Simulation summary

* Sr6BiFe(BO3)6 in R-3: r2SCAN+U (remark: the magnetic order is undecided) magnetic moment per formula unit 5.00 μB
* NiFe2Co in P-6m2: GGA-PBE (remark: another spin order may be lower) net moment 7.29 μB/formula unit
* Zn7Ni8CrO16 in C2/m: HSE total magnetic moment 0.00 μB/formula unit
* RuPt in P4/nmm: r²SCAN magnetic moment 0.00 μB per formula unit
* Eu2STe in P4/mmm: GGA-PBEsol (remark: another spin order may be lower) total magnetic moment per formula unit 13.91 μB
* iron tellurate in Pbcn: r2SCAN+U net moment per formula unit 0.00 μB
* RbBr3 in P21: r2SCAN+rVV10 net magnetic moment 0.00 μB/formula unit
* TbNiSb in F-43m: LDA (remark: other calculations of this phase find no net moment) total spin moment per formula unit 6.00 μB